Calculated properties

According to rMS-RPBEl, CaIrO3-type magnesium metagermanate (+1% biaxial strain in the (010) plane) has a strain energy Es of 1.487 meV atom⁻¹ and a half-trace of the in-plane stress tensor (compression negative) of 3.852 GPa. At the DFT (r2SCAN) level, the TaMnFeAl (110) surface [F-43m] (outermost layer TaMnFeAl, subsurface TaMnFeAl) shows a sphere-integrated magnetisation of the outermost tantalum atoms of 0.68 μ_B, a sphere-integrated magnetisation of the outermost manganese atoms of 3.70 μ_B and a sphere-integrated magnetisation of the outermost iron atoms of 2.46 μ_B. According to r2SCAN+rVV10, RbTlS [Pnma] has an atomic volume of 32.2 Å³/atom. At the SevenNet-0 (machine-learned potential) level, AgFeSnSe4 [Imma] (+1% biaxial strain in the (001) plane) shows a strain energy Es of 0.713 meV atom⁻¹ and a half-trace of the in-plane stress tensor (compression negative) of 0.491 GPa.